Compound  Space group  Theory  Remark  Result
TaSiAs  P4/nmm  r2SCAN+SOC  -  cell volume 96.49 Å³; number of atoms in the cell 6
Rb2K2Ag2AsP  Pm  DFT-HSE06  -  cell volume 249.7 Å³; number of atoms in the cell 8
WMoCSi  P3m1  rSCAN  -  cell volume 49.89 Å³; number of atoms in the cell 4
ZnBe31O32  P-43m  DFT-r2SCAN  -  cell volume (Z = 1) 446.7 Å³
BaIn4Ga3  P4/mmm  DFT (LDA)  -  cell volume 194.2 Å³; number of formula units Z 1
ScSbSe2Te  R3m  DFT (LDA)  -  cell volume (hexagonal axes, 15 atoms) 382.0 Å³; volume per atom 25.47 Å³
ZrMg3  Pm-3m  DFT-PBE  doubtful  cell volume 88.52 Å³; number of atoms in the cell 4; volume per atom 22.13 Å³
Lu3Pt3In2Sn  Amm2  DFT-r2SCAN  -  cell volume (Z = 2) 373.3 Å³; volume per atom 20.74 Å³
CsCl-type cesium fluoride  Pm-3m  DFT-PBEsol  -  cell volume 46.30 Å³; number of formula units Z 1
In5P4Sb  R3m  DFT-PBEsol  -  cell volume (hexagonal axes) 813.8 Å³; number of atoms in the cell 30
KTlInNbTe4  I222  PET-OMat-S (machine-learned potential)  -  cell volume 606.3 Å³; number of atoms in the cell 16
lead tetrafluoride  I4122  DFT-PBE  -  cell volume (40 atoms) 1276 Å³